SnSiGe2 (space group R3m), (11-20) surface, 8.4 Å film, hydrogen-capped by PET-OMat-S (machine-learned potential) -> surface energy γ relative to the bulk crystal and gas-phase H2 0.154 J/m^2
SiSn (space group P3m1), (11-20) surface, 4.2 Å film, hydrogen-capped by DFT-PBEsol (remark: doubtful: the reference from which the result counts may be unsound) -> surface energy γ relative to the bulk crystal and gas-phase H2 0.291 J/m^2
α-Sn(111) slab, 11.3 Å film with H-terminated surfaces by DFT-PBEsol -> surface energy γ relative to the bulk crystal and gas-phase H2 0.395 J/m^2